First-principles data

We ran DFT (r2SCAN) on Ba2CuAu6Si (space group R-3m) and found that its Si 3p electron count per atom (filled states) is 3.3 and its mean energy of the filled silicon 3p states measured from the Fermi level is -4.27 eV.
We ran r2SCAN+rVV10 shifted to the HSE06 gap on Cu2HgSiTe2Se2 (space group C2) and found that its static refractive index n(0) is 3.25, its electronic contribution to the dielectric constant is 10.6, its optical constant n at 589 nm is 3.68, its birefringence Δn at long wavelengths is 0.032, its Δn(589 nm) is 0.128 and its direct optical absorption onset E_onset at 1 μm⁻¹ is 0.92 eV.
We ran SevenNet-l3i5 (machine-learned potential) on ordered Ga0.5In0.5As0.5P0.25Sb0.25 (space group P2) and found that its lowest Γ-point phonon frequency excluding acoustic modes (imaginary reported as negative) is 55.73 cm⁻¹.
We ran r2SCAN+rVV10 on C2H20CuLi2N6O22P6 (space group P-1) and found that its saturation magnetization is 0.020 T.
When perovskite Ti3AlC(110) with a fcc Al(110) overlayer, lattice match 4 is calculated with r2SCAN+rVV10, the ideal work of separation (W_sep) is 3.82 J/m², the d_min (film–substrate) is 2.57 angstrom and the work function difference (film minus the substrate) is 0.585 eV.
We ran DFT (r2SCAN) on HfF4 (space group P21/c) (at 300 K) and found that its force from third-order IFCs as % of that from second-order IFCs at classical thermal displacements is 15, its 100 × τ_4ph⁻¹/τ_total⁻¹ for heat-carrying modes is 5 and its off-diagonal contribution to lattice thermal conductivity in percent is 9.
We ran hybrid DFT (HSE06) on the (10-11) surface of NaMnCl3 (space group R-3) (10.8 Å film) and found that its specific surface energy is 0.24 J/m².
When Lu15YO24 (space group C2) is calculated with DFT (r2SCAN), the C46 is -0.1 GPa.
When Ag2HgI3Br (space group Cm) is calculated with r2SCAN+rVV10, the energy above hull (E_hull) is 23 meV atom⁻¹, the cohesive energy of the solid is 2.17 eV atom⁻¹, the mass per unit volume is 5.93 g/cm^3 and the formation energy E_f calculated with spin–orbit coupling (SOC) is -0.313 eV atom⁻¹.
When MgAuZn2 (space group I-4m2) is calculated with PET-OMat-S (machine-learned potential), the lowest Γ-point phonon frequency excluding acoustic modes (imaginary reported as negative) is 94.79 cm⁻¹.
We ran r2SCAN+rVV10 with HSE06 band edges on ordered MoSe0.5S1.5 (space group P3m1) (remark: only lower bounds) and found that its p-type Fermi-level pinning energy relative to the valence band maximum is -1.23 eV and its EC − EF at the n-type dopability limit is -1.19 eV.
We ran r2SCAN+rVV10 on C10H14O5 (space group Cc) and found that its energy above hull (E_hull) is 179 meV atom⁻¹, its cohesive energy of the solid is 4.70 eV atom⁻¹ and its mass per unit volume is 1.51 g/cm^3.
When W4AlGe (space group I422) (lattice fixed to that of Ta4AlGe) is calculated with hybrid DFT (HSE06), the theoretical bandgap energy is 0.00 eV.
When Sr3MnN3 (space group Cmcm) is calculated with r2SCAN shifted to the HSE06 gap, the static refractive index n(0) is 2.54, the electronic contribution to the dielectric constant is 6.43, the optical constant n at 589 nm is 2.82, the birefringence Δn at long wavelengths is 0.172, the Δn(589 nm) is 0.239 and the direct optical absorption onset E_onset at 1 μm⁻¹ is 1.83 eV.
When CeHf3O8 (space group P-1) is calculated with DFT (r2SCAN), the C11 is 319 GPa, the C12 is 81.9 GPa, the C13 is 106 GPa, the C22 is 268 GPa, the C23 is 76.9 GPa and the C33 is 255 GPa.
When TaVSe3 (space group C2/m) is calculated with r2SCAN+rVV10, the effective mass of electrons in the layer plane is 1.8 m_e, the electron effective mass for density of states calculations is 1.2 m_e, the effective density of states in the conduction band at 300 K is 3.5e+19 per cm³, the E(next same-spin CB) − E(lowest CB) is 0.50 eV, the effective mass of a hole (m*h) is 2.5 m_e and the in-plane hole mass is 1.8 m_e.
When antisite W on the Y sublattice in Y2WO6 (space group P2_12_12_1) (4a site at (0.02, 0.1, 0.47)) is calculated with r2SCAN with HSE06 band edges, the unpaired electron count at charge +3 is 0.00, the unpaired electron count at charge +2 is 1, the unpaired electron count at charge +1 is 0.00, the unpaired electron count at charge 0 is 1 and the unpaired electron count at charge -2 is 1.
When Sc6Mg2Fe (space group Amm2) is calculated with DFT (r2SCAN), the plasma frequency is 1.75 eV, the Fermi velocity vF (rms) is 1.77 ×10⁵ m/s, the ρ·λ is 32.2 ×10⁻¹⁶ Ω m², the ωp,min is 1.12 eV, the largest intraband plasma frequency is 1.99 eV and the ρλ product along the best axis is 25.4 ×10⁻¹⁶ Ω m².
We ran DFT (r2SCAN) on Ca3AgZn2 (space group P4/mmm) and found that its worst-axis resistivity scaling figure of merit ρ0 × λ is 11.5 ×10⁻¹⁶ Ω m².
We ran DFT (r2SCAN) on BaAl2Si2 (space group Cmcm) and found that its plasma frequency is 2.20 eV, its Fermi velocity vF (rms) is 5.30 ×10⁵ m/s, its ρ·λ is 58.4 ×10⁻¹⁶ Ω m², its ωp,min is 1.79 eV, its largest intraband plasma frequency is 2.43 eV and its ρλ product along the best axis is 48.3 ×10⁻¹⁶ Ω m².
We ran r2SCAN's bands fitted to HSE06's (with spin-orbit coupling) on HgBeSe2 (space group I-42d) and found that its HSE06+SOC band gap of the bands used is 1.76 eV.
When YPt2B (space group P6222) is calculated with DFT (r2SCAN), the Drude plasma energy is 1.6 eV, the rms Fermi velocity is 0.26 ×10⁶ m/s, the N_↑(EF) + N_↓(EF) is 0.24 per eV per atom, the total e–ph coupling constant is 0.14, the electron–phonon transport coupling constant λtr is 0.20 and the median phonon energy weighted by α_tr²F(ω)/ω is 14 meV.
When MgHgSe2 (space group R3m) is calculated with HSE06 + SOC, the a-axis Seebeck coefficient αa (undoped, T = 600 K) is -550 μV/K, the a-axis Seebeck coefficient αa (undoped, T = 900 K) is -377 μV/K, the Sc (undoped, 600 K) is -838 μV/K and the Sc (undoped, 900 K) is -571 μV/K.
We ran r2SCAN with HSE06 band edges on As vacancy in B6As (space group R-3m) and found that its ZPL energy for electron capture by the +1 charge state is 1.79 eV, its reorganisation energy λ for electron capture by a centre of charge +1 is 0.21 eV, its average phonon energy ⟨ħω⟩ for electron trapping at a defect of charge +1 is 64 meV, its lower bound on the Huang–Rhys factor S for electron capture in charge state +1 is 3.3, its configuration-coordinate crossing-point barrier for electron capture by the +1 charge state is 2.90 eV and its emission peak energy for radiative electron capture in charge state +1 is 1.57 eV.
When a Ga-on-B substitution (site 2 of 3) in KB3S5 (space group P1) (1 out of 12) is calculated with PET-OMAD-S (machine-learned potential), the energy of substitution is -0.08 eV.
We ran DFT (r2SCAN) on YMg3Ag4 (space group P4/mmm) and found that its bulk modulus K is 69 GPa.
When MgZn2-type ScOs2 is calculated with hybrid DFT (HSE06), the formation energy from the elements is -0.39 eV atom⁻¹.
When ordered AlAs0.75Sb0.25 (space group R3m) ([0001] axis strained uniaxially by +1%) is calculated with HSEsol, the electron effective mass is 0.31 m_e.
When RbSr3AsI4 (space group P2_1/m) is calculated with DFT (r2SCAN), the magnetic moment is 0.00 μB/atom.
When YMgNiZn (space group F-43m) is calculated with DFT (r2SCAN), the plasma frequency is 3.50 eV, the Fermi velocity vF (rms) is 4.07 ×10⁵ m/s and the ρ·λ is 17.5 ×10⁻¹⁶ Ω m².
When CrP4 (space group Immm) is calculated with DFT (r2SCAN) (remark: doubtful: it relaxed to a cell whose proportions differ from the given one's by over 8%), the volume is 19.6 Å³/atom.
We ran DFT (r2SCAN) on Ho4RhIn (space group F-43m) and found that its interstitial electron count per f.u. is 0.03.